Simulation summary

compound & space group & functional & result & experiment \\
\hline
Nd₄Ga₂O₉ & P2₁/c & DFT (r2SCAN) & elastic stiffness C11 190 GPa; elastic stiffness C12 85.6 GPa; elastic stiffness C13 90.2 GPa; elastic stiffness C22 218 GPa; elastic stiffness C23 94.0 GPa; elastic stiffness C33 177 GPa & - \\
barium azide (Ba(N₃)₂) & P2₁/m & BLYP & E_form -0.08 eV per atom & formation enthalpy = -22 kJ/mol \\